First-principles data

DFT (PBEsol) predicts that PdCu2In2 (R-3m) (remark: without LO-TO splitting) has a highest-frequency Γ mode without LO–TO splitting of 181 1/cm.
r²SCAN+U+rVV10 gives CoSb2O3Cl2 (P-1) a formation energy of -1.35 eV atom⁻¹.
r²SCAN+rVV10 with HSE06 band edges gives a vacancy on the Zn sublattice (V_Zn) in MgCd2ZnSe4 (I-4) (remark: further charges may be stable) a zero-phonon energy for electron capture at a centre of charge -1 of 1.06 eV, a reorganisation energy λ for electron capture by a centre of charge -1 of 0.51 eV, a mean phonon energy of the q → q − 1 electron-capture transition with q = -1 of 18 meV, a Huang–Rhys factor (lower bound) for electron capture in the -1 charge state of 28.6, a classical barrier for electron capture by multiphonon emission at a center of charge -1 of 0.15 eV and an emission peak energy for radiative electron capture in charge state -1 of 0.55 eV.
HISS gives Cu2AsTe (P-6m2) a lowest optical-branch frequency at the BZ center (negative for an imaginary mode) of 63.83 1/cm.
r²SCAN+rVV10 and r²SCAN predicts that Bi4Te3Se3 (R3m) has a highest electromechanical coupling k² in the thickness-shear mode of 0.4 %, a maximum effective transverse piezoelectric stress constant of a clamped thin film of 0.27 C/m2 and a maximum thin-film energy harvesting figure of merit of 0.1 GPa.
r2SCAN meta-GGA predicts that BaSc2Pd9 (R-3m) has an ε_1 at 633 nm of -5.2 and an imaginary permittivity ε″ at 633 nm of 22.
r²SCAN+rVV10 gives Tl3Cu2PaS6 (C2/m) an atomic volume of 23.6 Å³/atom.
r²SCAN+rVV10 with HSE06 band edges predicts that Ta on Th's site in ThCl4 (I41/amd) (in the growth that favours it most) has a formation energy ΔE_f with the Fermi level at the center of the bandgap of 1.67 eV.
r2SCAN meta-GGA gives Ba2ReH7 (Fmm2) a formation energy of -0.51 eV atom⁻¹.
r2SCAN meta-GGA gives indium sulfide (In2S3) (Fddd) a band center of the strongest IR absorption of 134 1/cm, a band strength A of the most intense IR absorption of 424 km/mol, a total integrated IR intensity of 2557 km/mol and a max. polar LO freq. of 309 1/cm.
HISS gives Ni substituting for Pd (site 2 of 3) in Zr3Pd4 (R-3) (1 in 16) a DOS within ~0.4 eV of E_F of 0.485 states/eV per atom.
HSEsol predicts that MgZn15Ti16O48 (R3) has a theoretical bandgap energy of 4.63 eV.
HSE06 hybrid DFT gives CsMgNpTe3 (Cmcm) a theoretical bandgap energy of 1.77 eV.
r2SCAN meta-GGA predicts that In on the Zn site (In_Zn) in Rb4CdZnSn2 (C2/m) (substitution level 1/4) has a theoretical maximum gap around the Fermi energy of 0.243 eV and a theoretical HOMO-LUMO gap of 0.000 eV.
r²SCAN shifted to the HSE06 gap predicts that BeSnN2 (I-42d) has a theoretical offset of the absorption onset above the band gap of 0.02 eV, an absorption threshold for vertical transitions at α = 10 μm⁻¹ of 3.32 eV, a direct contribution to the absorption coefficient at 589 nm of 0.00 per μm and a theoretical maximum power conversion efficiency of a 0.5 μm thick solar cell from direct absorption of 12.8 %.
r²SCAN + spin-orbit coupling gives valence-band holes in Pb3SnTe4 (P4/mmm) (remark: The undoped crystal's own electrons and holes change the coefficient by 10 μV/K or more up to 10¹⁹ per cm³ at 300 K, up to 10¹⁹ at 600 K and up to 10²⁰ at 900 K, and the second set's often at heavier doping and lower temperature too. Those values, of which some even have their sign reversed, hang on the gap, and on giving electrons and holes the same relaxation time. r2SCAN usually makes a gap too narrow. HSE06 gives these bands a gap of 0.06 eV) a Seebeck coefficient at room temperature and a carrier concentration of 1e+18 cm⁻³ of 21 μV K⁻¹, a Seebeck coefficient at room temperature and a carrier concentration of 1e+19 cm⁻³ of 121 μV K⁻¹, a Seebeck coefficient at room temperature and a carrier concentration of 1e+20 cm⁻³ of 92 μV K⁻¹ and a Seebeck coefficient at room temperature and a carrier concentration of 1e+21 cm⁻³ of 37 μV K⁻¹.
r²SCAN+rVV10 predicts that P4/mmm MnIr(112) on Cmcm Ta3N5(001) (remark: this method failed a lab check: work of separation) has a work of separation W_sep of 2.78 J/m^2.
r2SCAN meta-GGA gives ZrRh4Zn2Ge (P4/mmm) a formation energy of -0.73 eV atom⁻¹.
r²SCAN+rVV10 predicts that K2MnCr2Te6 (C2/m) has an electronic density of states at the Fermi level N(E_F) of 0.21 per eV per atom.
DFT-LDA predicts that KBaSb (F-43m) has a lowest optical-branch frequency at the BZ center (negative for an imaginary mode) of 98.00 1/cm and a Δn (n_e − n_o) of 0.000.
r2SCAN meta-GGA predicts that europium (Eu) (Im-3m) (remark: in the listed cell's axes, as a mean over any domains of the calculated Cmme structure) has an elastic stiffness coefficient c11 of 21.6 GPa, an elastic stiffness coefficient c12 of 12.1 GPa, an elastic stiffness coefficient c13 of 12.1 GPa, an elastic stiffness coefficient c33 of 21.6 GPa, an elastic stiffness coefficient c44 of 16.7 GPa and an elastic stiffness coefficient c66 of 16.7 GPa.
r²SCAN+rVV10 with HSE06 band edges predicts that O on the As site (O_As) in MgCdSn2As4 (I-4) (growth conditions most conducive to defect formation) has a defect formation energy of the +1 charge state for E_F at the valence band edge of 2.62 eV and a defect formation energy of the -1 charge state for E_F at the valence band edge of 3.85 eV.
r²SCAN+U shifted to the HSE06 gap gives YMnPaO6 (P312) a refractive index n (λ → ∞) of 2.27, an ε_∞ of 5.13, an index of refraction at 589 nm of 2.37, a birefringence in the long-wavelength limit of 0.014, a birefringence at 589 nm of 0.009 and an Abbe coefficient of 16.
r2SCAN meta-GGA gives Hf5CrSb2 (I4/mcm) an electronic density of states at the Fermi level N(E_F) of 0.60 per eV per atom.